Compound	Space group	Case	Theory	Remark	Result
WMo2	#63	-	r2SCAN	-	permittivity at 633 nm (ε1) 3.7; permittivity at 633 nm (ε2) 30
AgTe2	#58	-	r2SCAN+rVV10	-	unscreened plasma energy of free electrons 4.41 eV; least unscreened plasma energy over polarisations 3.92 eV; lowest plasmon 13.99 eV; sunlight absorbed by an opaque piece 54 %; daylight through a 10 nm film 40 %; width of hyperbolic range 0.00 eV
Cd4Te3Se	R3m	Eu on Cd's site, site 3a at 0 0 0.74	r2SCAN+rVV10 with HSE06 band edges	further charges may be stable	unpaired electrons (charge 0) 7
ZnGa3As3Te	R3m	-	r2SCAN+rVV10	-	formation energy -0.41 eV per atom